Computed values

| Compound | Space group | Method | Remark | Result |
|---|---|---|---|---|
| tetragonal In₄AlAs₅ | I4̄, no. 82 | GGA-PBEsol | - | unit cell volume 539.3 Å³; number of formula units Z 2 |
| tetragonal SnZn₂Te₃ | I4/mmm, no. 139 | GGA-PBE | - | unit cell volume (12 atoms) 321.3 Å³ |
| trigonal Tl₄V₂O₇ | P3̄m1, no. 164 | r2SCAN meta-GGA | - | unit cell volume 237.5 Å³; number of formula units Z 1 |
| rhombohedral GaAlPSb | R3m, no. 160 | GGA-PBEsol | - | unit cell volume (hexagonal axes) 291.3 Å³; number of formula units Z 3 |
| rhombohedral CdSn₄Te₅ | R3̄m, no. 166 | r2SCAN+rVV10 | - | unit cell volume (hexagonal axes) 925.5 Å³; number of atoms in the cell 30; volume per atom 30.85 Å³ |
| tetragonal YZrN₂ | P4/mmm, no. 123 | AM05 | - | unit cell volume (4 atoms) 51.73 Å³ |
| rutile-type ZnF₂ | - | MS2 | - | unit cell volume 69.94 Å³; number of formula units Z 2; volume per atom 11.66 Å³ |
| MnIr6Ni5 | P4/mmm | PET-OMat-S (machine-learned potential) | - | unit cell volume (Z = 1) 152.9 Å³; volume per atom 12.74 Å³ |
| monoclinic InGa₅Te₃Se₃ | Cm, no. 8 | rev-vdW-DF2 | - | unit cell volume 689.4 Å³; number of formula units Z 2 |
| rhombohedral Ru₂PtAl₄ | R3̄m, no. 166 | HSE06 hybrid DFT | - | unit cell volume (hexagonal axes, Z = 3) 307.9 Å³ |
| half-Heusler LiCdP | F4̄3m, no. 216 | BEEF-vdW | - | unit cell volume (Z = 4) 233.2 Å³; volume per atom 19.43 Å³ |
| tetragonal Ti₂SiGeO₈ | I4̄m2, no. 119 | HISS | - | unit cell volume 236.0 Å³; number of formula units Z 2 |
| rhombohedral MgZnO₂ | R3̄m, no. 166 | r2SCAN meta-GGA | - | unit cell volume (hexagonal axes) 114.1 Å³; number of atoms in the cell 12; volume per atom 9.504 Å³ |
| tetragonal Ni₃Sn | I4/mmm, no. 139 | SOGGA | - | unit cell volume (Z = 2) 98.62 Å³ |
| cubic Cd₄Te₃Se | P4̄3m, no. 215 | PET-OMat-S+D3(BJ) (machine-learned potential) | - | unit cell volume 265.2 Å³; number of atoms in the cell 8 |
| In2GaSb3 | C2/m | r2SCAN meta-GGA | doubtful: it relaxed to a cell whose proportions differ from the given one's by over 8% | unit cell volume 653.7 Å³; number of formula units Z 4 |
| monoclinic Rb₂CuAl₃Te₆ | C2/c, no. 15 | r2SCANh | - | unit cell volume (96 atoms) 3291 Å³; volume per atom 34.28 Å³ |
| monoclinic Cs₂NpI₄Cl₂ | C2/m, no. 12 | r2SCAN+U | - | unit cell volume (18 atoms) 783.0 Å³; volume per atom 43.50 Å³ |
| orthorhombic BiCdS₂Cl | Pnma, no. 62 | r2SCAN meta-GGA | - | unit cell volume 483.2 Å³; number of atoms in the cell 20 |
| tetragonal Li₈PbHg₄Sn₃Te₁₆ | P4̄, no. 81 | r2SCAN+rVV10 | - | unit cell volume 1049 Å³; number of atoms in the cell 32 |
| tetragonal Rh₃Al₂S | I4/mmm, no. 139 | r2SCAN meta-GGA | - | unit cell volume (Z = 4) 366.7 Å³ |
| tetragonal AuCuIn | I4mm, no. 107 | SevenNet-l3i5 (machine-learned potential) | - | unit cell volume 106.3 Å³; number of formula units Z 2 |
| monoclinic Hf₃Tl₂CN | P2₁/m, no. 11 | r2SCAN meta-GGA | - | unit cell volume 242.5 Å³; number of formula units Z 2 |
| orthorhombic Na₃TaSe₂S₂ | Fmm2, no. 42 | r2SCAN meta-GGA | - | unit cell volume 960.0 Å³; number of atoms in the cell 32 |